crystal & space group & system & method & assured hole Fermi surface complexity factor (HSE06) & HSE06 minimum direct VB1–VB2 splitting near the VBM [eV] \\
\hline
thallium(I) oxide & P-3m1 & carriers: holes & a calculation of masses (PBEsol's bands fitted to HSE06's, with spin-orbit coupling) & 21.8 & 2.59 \\